compound  symmetry  case  method  remark  result  measured
Rb2Pt(IO3)6  R-3  -  DFT (r2SCAN)  -  heat capacity at constant volume (50 K) 146 J/(mol K); heat capacity at constant volume (100 K) 286 J/(mol K); heat capacity at constant volume (200 K) 440 J/(mol K); heat capacity at constant volume (298 K) 526 J/(mol K); heat capacity at constant volume (600 K) 624 J/(mol K); heat capacity at constant volume (1000 K) 653 J/(mol K)  -
Sc5ZrCo6  Cmmm  -  DFT (r2SCAN)  -  hull distance 0.0 meV per atom; crystal binding energy relative to isolated atoms 4.83 eV/atom; density of states at the Fermi energy 0.36 per eV per atom; unrenormalized Sommerfeld coefficient γ0 10.3 mJ/(mol K²); calculated density 5.93 g/cm^3  -
amorphous Al70Hf23Nb7 oxide  -  -  r2SCAN+rVV10  a learned potential made the glass  phonon entropy at 300 K 1.83 k_B per atom; zero point energy EZP 83.8 meV per atom  -
MgPdSn4  I4/mcm  -  DFT (r2SCAN)  -  hull distance 141 meV per atom; crystal binding energy relative to isolated atoms 3.28 eV/atom; density of states at the Fermi energy 0.39 per eV per atom; unrenormalized Sommerfeld coefficient γ0 5.58 mJ/(mol K²); calculated density 7.13 g/cm^3; SOC-corrected formation energy -0.129 eV/atom  -
Al4Co3Pt  Im-3m  -  PBEsol+DMFT  -  Sommerfeld coefficient 35.296 mJ/(mol K²)  -
Pd5SbSc6  Cmmm  -  DFT (r2SCAN)  -  hull distance 57 meV per atom; crystal binding energy relative to isolated atoms 4.82 eV/atom; density of states at the Fermi energy 0.45 per eV per atom; unrenormalized Sommerfeld coefficient γ0 12.7 mJ/(mol K²); calculated density 6.83 g/cm^3; SOC-corrected formation energy -0.884 eV/atom  -
NbCo3NiAg  R3m  at 6 GPa  PBEsol+DMFT  -  Sommerfeld coefficient 41.814 mJ/(mol K²)  -
Ca4LaPd5  P4/mmm  -  DFT (r2SCAN)  -  hull distance 25 meV per atom; crystal binding energy relative to isolated atoms 3.97 eV/atom; density of states at the Fermi energy 0.32 per eV per atom; unrenormalized Sommerfeld coefficient γ0 7.6 mJ/(mol K²); calculated density 6.21 g/cm^3  -
AgBiP2S6  P-1  -  r2SCAN+rVV10  -  heat capacity at constant volume (50 K) 69 J/(mol K); heat capacity at constant volume (100 K) 130 J/(mol K); heat capacity at constant volume (200 K) 190 J/(mol K); heat capacity at constant volume (298 K) 216 J/(mol K); heat capacity at constant volume (600 K) 240 J/(mol K); heat capacity at constant volume (1000 K) 246 J/(mol K)  -
SiSnV2Zr2  P4mm  -  DFT (r2SCAN)  -  hull distance 70 meV per atom; crystal binding energy relative to isolated atoms 5.35 eV/atom; density of states at the Fermi energy 0.45 per eV per atom; unrenormalized Sommerfeld coefficient γ0 6.30 mJ/(mol K²); calculated density 6.58 g/cm^3; SOC-corrected formation energy -0.573 eV/atom  -
Ni0.54Si0.27Zr0.19 metallic glass  -  -  DFT (r2SCAN)  a learned potential made the glass  DOS at EF 0.54 per eV per atom; γ_bare 1.6 ×10⁻⁴ k_B/K per atom  -
NdNiSi3  Cmmm  -  r2SCAN, harmonic  -  upper-to-lower edge frequency ratio of the lowest phonon band gap (r2SCAN, 1 if no gap) 1.02; ZPVE (r²SCAN) 43.6 meV per atom; r²SCAN-calculated S_vib at 298 K 131.5 J/(mol K)  -
CsOH·3H2O  P21/c  -  r2SCAN+rVV10  -  heat capacity at constant volume (50 K) 49 J/(mol K); heat capacity at constant volume (100 K) 79 J/(mol K); heat capacity at constant volume (200 K) 114 J/(mol K); heat capacity at constant volume (298 K) 140 J/(mol K); heat capacity at constant volume (600 K) 194 J/(mol K); heat capacity at constant volume (1000 K) 233 J/(mol K)  -
marcasite-type FeSe2  Pnnm  -  PET-OMAD-S (machine-learned potential)  -  lowest zone-center optical phonon frequency (negative if imaginary) 140.6 cm-1; orientation-averaged linear thermal expansion coefficient αL(300 K) 9.141 10⁻⁶/K; Grüneisen parameter at 300 K 1.457; Cp at 300 K 69.03 J/(mol K); absolute entropy at 298.15 K 80.07 J/(mol K)  heat capacity = 72.9 J/(mol K) (298 K), standard entropy = 20.76 cal/(mol K) (ferroselite, 298 K)
Co4Ga3Hf  Im-3m  -  PBEsol+DMFT  -  Sommerfeld coefficient 21.776 mJ/(mol K²)  -
GaGeV4 (110)  P4/mmm  8.9 Å film  PBEsol+DMFT  -  Sommerfeld coefficient 53.088 mJ/(mol K²)  -
Ni13Ga9 intermetallic  -  -  DFT (r2SCAN)  -  relative formation volume -15.0 %; heat of formation -799 kJ/mol; decomposition energy (compound minus competing phases) -13.9 kJ/mol  -
Al2CuRh  Fm-3m  -  PBEsol+DMFT  -  Sommerfeld coefficient 3.264 mJ/(mol K²)  -
Au5CuLa6  Immm  -  DFT (r2SCAN)  -  hull distance 64 meV per atom; crystal binding energy relative to isolated atoms 4.43 eV/atom; density of states at the Fermi energy 0.83 per eV per atom; unrenormalized Sommerfeld coefficient γ0 23.6 mJ/(mol K²); calculated density 9.83 g/cm^3; SOC-corrected formation energy -0.729 eV/atom  -
BaO4SrTi  I4mm  -  DFT (r2SCAN)  -  heat capacity at constant volume (50 K) 30.1 J/(mol K); heat capacity at constant volume (100 K) 72.8 J/(mol K); heat capacity at constant volume (200 K) 123.2 J/(mol K); heat capacity at constant volume (298 K) 145.6 J/(mol K); heat capacity at constant volume (600 K) 165.9 J/(mol K); heat capacity at constant volume (1000 K) 171.5 J/(mol K)  -
Ag4MgSb  C2/m  -  DFT (r2SCAN)  -  hull distance 123 meV per atom; crystal binding energy relative to isolated atoms 2.64 eV/atom; density of states at the Fermi energy 0.25 per eV per atom; unrenormalized Sommerfeld coefficient γ0 3.48 mJ/(mol K²); calculated density 8.40 g/cm^3; SOC-corrected formation energy -0.019 eV/atom  -
a-Al0.51Si0.2Y0.15La0.14Ox  -  -  r2SCAN+rVV10  a learned potential made the glass  phonon entropy at 300 K 1.97 k_B per atom; zero point energy EZP 84.1 meV per atom  -
CuPt7  Fm-3m  -  DFT (r2SCAN)  -  heat capacity at constant volume (50 K) 82.4 J/(mol K); heat capacity at constant volume (100 K) 152.0 J/(mol K); heat capacity at constant volume (200 K) 185.6 J/(mol K); heat capacity at constant volume (298 K) 192.8 J/(mol K); heat capacity at constant volume (600 K) 197.6 J/(mol K); heat capacity at constant volume (1000 K) 199.2 J/(mol K)  -
Ag2FeSnS4  I-42m  -  DFT (r2SCAN)  -  heat capacity at constant volume (50 K) 69.6 J/(mol K); heat capacity at constant volume (100 K) 120.0 J/(mol K); heat capacity at constant volume (200 K) 168.8 J/(mol K); heat capacity at constant volume (298 K) 184.0 J/(mol K); heat capacity at constant volume (600 K) 195.2 J/(mol K); heat capacity at constant volume (1000 K) 198.4 J/(mol K)  -
Au11BaIn  C2/m  -  DFT (r2SCAN)  -  hull distance 21 meV per atom; crystal binding energy relative to isolated atoms 3.49 eV/atom; density of states at the Fermi energy 0.28 per eV per atom; unrenormalized Sommerfeld coefficient γ0 8.6 mJ/(mol K²); calculated density 15.37 g/cm^3; SOC-corrected formation energy -0.245 eV/atom  -
CaLa2HfAs4  P2/m  -  r2SCAN+rVV10  -  hull distance 76 meV per atom; crystal binding energy relative to isolated atoms 5.22 eV/atom; density of states at the Fermi energy 0.12 per eV per atom; unrenormalized Sommerfeld coefficient γ0 2.24 mJ/(mol K²); calculated density 6.44 g/cm^3; SOC-corrected formation energy -1.525 eV/atom  -
MAX-phase GaNV2  -  -  PBEsol+DMFT  -  Sommerfeld coefficient 8.496 mJ/(mol K²)  -
IrPd  P-6m2  -  DFT (r2SCAN)  -  absolute entropy at 298.15 K 78.08 J/(mol K)  -
FeGe2IrLa  I-4m2  -  DFT (r2SCAN)  -  hull distance 77 meV per atom; crystal binding energy relative to isolated atoms 5.33 eV/atom; density of states at the Fermi energy 0.43 per eV per atom; unrenormalized Sommerfeld coefficient γ0 5.10 mJ/(mol K²); calculated density 9.49 g/cm^3; SOC-corrected formation energy -0.636 eV/atom  -
Mg3Sb  I4/mmm  -  DFT (r2SCAN)  -  hull distance 143 meV per atom; crystal binding energy relative to isolated atoms 2.10 eV/atom; density of states at the Fermi energy 0.30 per eV per atom; unrenormalized Sommerfeld coefficient γ0 2.84 mJ/(mol K²); calculated density 3.56 g/cm^3; SOC-corrected formation energy -0.179 eV/atom  -
NdS6Yb3  P21/m  -  r2SCAN+rVV10  -  hull distance 53 meV per atom; density of states at the Fermi energy 0.54 per eV per atom; unrenormalized Sommerfeld coefficient γ0 12.7 mJ/(mol K²); calculated density 6.25 g/cm^3; net magnetic moment excluding Nd 4f moments 0.00 μB per formula unit  -
AgGdMg  P-62m  -  DFT (r2SCAN)  -  hull distance 0.0 meV per atom; density of states at the Fermi energy 0.64 per eV per atom; unrenormalized Sommerfeld coefficient γ0 4.56 mJ/(mol K²); calculated density 6.69 g/cm^3  -